Computed values

Formula; Space group; Functional; Remark; Magnetocrystalline anisotropy (positive for an easy axis) [meV/atom]; Magnetocrystalline anisotropy per volume (positive for an easy axis) [MJ/m³]
Nb₂FeB₂; No. 127; DFT-LDA; doubtful: the run may have ended in a false, metastable or unconverged electronic or spin state; 0.087; 1.287